Compound; Symmetry; Case; Method; Result
LaNiB₃O₇; Cmme; V_O⁰, O-rich chemical potentials; r2SCANh; E_f 6.37 eV
Ba₃In₂O₆; I4/mmm; -; r2SCAN with spin–orbit coupling; undoped Seebeck coefficient at 900 K in the density-of-states scattering model -747 μV/K
SrIrP; P213; -; PBEsol with spin–orbit coupling; phonon energy at which the cumulative resistivity at 77 K reaches 50% of its total 10 meV
ZrRhPdSn; F4̄3m; -; r2SCAN; "L* value 74; CIE 1976 a* coordinate -3; colour coordinate b* 1; chroma in the CIE L*a*b* colour space 3"